First-principles data

We ran r²SCAN on ThTi2O6 [C2/c] and found that its magnetic moment per formula unit is 0.00 μB.

We ran LAK on cubic Mg3NiO4 [No. 221] and found that its magnetic moment is 0.00 μB per formula unit.

When cubic Ti3CBi [No. 221] is calculated with r²SCAN+rVV10 (remark: the magnetic order is undecided), the total spin moment is 2.42 μB/formula unit.

We ran LDA on cubic MgCr2Se4 [No. 227] and found that its total magnetic moment per formula unit is 6.00 μB.